ottemannite tin sesquisulfide / AMSET without the carriers' screening of phonons (r2SCAN's bands fitted to HSE06's, with spin-orbit coupling) / μh (AMSET, 600 K): 7 cm² V⁻¹ s⁻¹ / AMSET power factor S²σ at optimal hole doping at 600 K: 6.4 μW/(cm K²) / S (AMSET, p = 10¹⁹ cm⁻³, T = 600 K): 417 uV/K / ZT_max (p-type, T = 600 K, κph assumed): 0.31 / AMSET-calculated p-type mobility at 600 K along the axis with the second-highest mobility: 8 cm² V⁻¹ s⁻¹ / polar optical phonon scattering rate of holes in the pure crystal at 600 K: 276.1 per ps